{"compound": "monoclinic Dy2O3", "space_group": "C2/m", "system": "Cl on O's site, site 2a at 0 0 0, in the growth that favours it most", "method": "r2SCAN with HSE06 band edges", "formation energy at the VBM for charge state +1 [eV]": -3.35}
{"compound": "lanthanum iron oxide (La3FeO6)", "space_group": "Cmc21", "system": "at 600 kelvin", "method": "r2SCAN+U", "third- to second-order force ratio F3/F2 in percent at classical thermal displacements": 24, "percent of heat-carrying phonon scattering due to four-phonon processes": 12, "percentage contribution of tunneling to thermal conductivity": 30}